First-principles data

When hexagonal Ni4PrB (P6/mmm, #191) is calculated with DFT-r2SCAN, the mean Bader charge (Pr) is 1.48 e, the mean Bader charge (Ni) is -0.28 e and the mean Bader charge (B) is -0.35 e.
We ran r2SCAN+rVV10 on triclinic TcCsH2Br8 (P-1, #2) and found that its mean Bader charge (Cs) is 0.86 e, its mean Bader charge (Tc) is 1.43 e, its mean Bader charge (H) is 0.22 e and its mean Bader charge (Br) is -0.34 e.